When Mg_Ga in Ba₂GaGeN (No. 11) (defect formation energy minimized over growth conditions) is calculated with r2SCAN+rVV10 with HSE06 band edges (remark: further charges may be stable), the defect formation energy at the valence band maximum (q = -1) is 1.13 eV.